Calculated properties

We ran optB88-vdW on Ta2As3P in P1 (remark: doubtful: it includes the strain energy of another functional's geometry) and found that its formation energy referenced to the C2/m phases of TaP₂ and TaAs₂ is 8.864 meV atom⁻¹.